Computed values

WC run on LaNiCuSi (space group P63mc) finished: cell volume = 141.7 Å³, number of formula units Z = 2
MACE-MPA-0 (machine-learned potential) run on Au (space group Im-3m) finished: cell volume (2 atoms) = 36.42 Å³
r²SCAN+rVV10 run on K2MgCl4 (space group I4/mmm) finished: cell volume = 371.6 Å³, number of atoms in the cell = 14, volume per atom = 26.54 Å³
DFT-r2SCAN run on BeCd₃S₂Te₂ (space group Fmm2) finished: cell volume (Z = 4) = 850.1 Å³
PET-OMat-S (machine-learned potential) run on Ag5NiSn2 (space group Pmm2) finished: cell volume = 146.4 Å³, number of formula units Z = 1
MACE-MPA-0+D3(BJ) (machine-learned potential) run on Al₂SSe (space group P-6m2) finished: cell volume = 187.7 Å³, number of atoms in the cell = 8, volume per atom = 23.46 Å³
BEEF-vdW run on LiAlSi2O6 (space group C2/c) finished: cell volume (Z = 4) = 402.4 Å³
PET-MAD-S 1.6 (machine-learned potential) run on Hf₂Si₃C₅ (space group R3m) finished: cell volume (hexagonal axes) = 375.8 Å³, number of atoms in the cell = 30
DFT-r2SCAN run on Cs6GaO3 (space group Immm) finished: cell volume = 2512 Å³, number of atoms in the cell = 40
EAM (force field) run on Ti₂PtAl₃ (space group Cmmm) (remark: doubtful: it relaxed to a cell whose proportions differ from the given one's by over 8%) finished: cell volume (Z = 2) = 197.7 Å³
DFT-PBEsol run on LiCaZrAu (space group F-43m) finished: cell volume = 331.3 Å³, number of atoms in the cell = 16
DFT-PBEsol run on Ti₅Rh₄Co (space group P4/mmm) finished: cell volume (10 atoms) = 140.5 Å³
PET-OMat-S (machine-learned potential) run on NbZr₃N₄ (space group P4/mmm) finished: cell volume = 95.03 Å³, number of formula units Z = 1
DFT-r2SCAN run on Li₃Mg₁₃Al₁₃As₄Se₈S₂₀ (space group P-42m) finished: cell volume (Z = 1) = 1401 Å³
HSE12s+SOC run on BeZnCd₄S₆ (space group Cm) finished: cell volume (24 atoms) = 531.6 Å³, volume per atom = 22.15 Å³
r²SCAN+rVV10 run on Mg2GeO4 (space group Imma) finished: cell volume (56 atoms) = 569.5 Å³
r²SCAN+rVV10 run on LiInSiTe₄ (space group P222₁) finished: cell volume = 460.9 Å³, number of atoms in the cell = 14, volume per atom = 32.92 Å³
DFT-r2SCAN run on CsPu₂F₇ (space group Cmmm) finished: cell volume = 408.0 Å³, number of formula units Z = 2, volume per atom = 20.40 Å³
DFT-r2SCAN run on TaNb₄B₄ (space group I4/m) finished: cell volume = 239.8 Å³, number of atoms in the cell = 18, volume per atom = 13.32 Å³
r²SCAN+rVV10 run on C4H8GeO8 (space group P21/c) finished: cell volume = 359.1 Å³, number of formula units Z = 2
rev-vdW-DF2 run on ZnCl₂ (zinc(II) chloride) (space group I-42d) finished: cell volume = 295.3 Å³, number of atoms in the cell = 12
DFT-r2SCAN run on Ba₃Bi₂O₆ (space group I4/mmm) finished: cell volume (Z = 2) = 425.3 Å³, volume per atom = 19.33 Å³
DFT-r2SCAN run on GaO(OH) (gallium oxide hydroxide) (space group I4₁md) finished: cell volume = 297.9 Å³, number of formula units Z = 8
DFT-r2SCAN run on NaVO₃ (sodium vanadium trioxide) (space group C2/m) finished: cell volume (20 atoms) = 305.8 Å³, volume per atom = 15.29 Å³
DFT-r2SCAN run on ScRhAs (space group Pnma) finished: cell volume = 197.2 Å³, number of formula units Z = 4, volume per atom = 16.43 Å³
DFT-PBE run on ferroelectric lithium metatantalate (space group R3c) finished: cell volume (hexagonal axes, Z = 6) = 326.4 Å³
DFT-r2SCAN run on AlB3N4 (space group P-4m2) finished: cell volume (8 atoms) = 55.29 Å³
BLYP run on LaAl (space group Cmcm) finished: cell volume (Z = 8) = 449.6 Å³
DFT-r2SCAN run on GaAlN2 (space group P3m1) finished: cell volume = 43.67 Å³, number of formula units Z = 1, volume per atom = 10.92 Å³
DFT-r2SCAN run on LiCoSbO₄ (space group C2/m) finished: cell volume = 292.9 Å³, number of formula units Z = 4
PET-MAD-S 1.6 (machine-learned potential) run on S (space group P3121) finished: cell volume = 82.88 Å³, number of atoms in the cell = 3
EAM (force field) run on Co₃Pt₂Ni₃ (space group P-4m2) finished: cell volume = 93.20 Å³, number of atoms in the cell = 8